## Sr2PdAuIn4 in Amm2, No. 38
MACE-MPA-0 (machine-learned potential) results
bulk modulus: 43 GPa

## NbPt2 in Immm, No. 71
r2SCAN results
bulk modulus: 263 GPa

## Ti4CuGa5 in P4/m, No. 83
r2SCAN results
bulk modulus: 127 GPa

## Gd2Pt5Si2 in P4/mmm
PBEsol results
bulk modulus: 170 GPa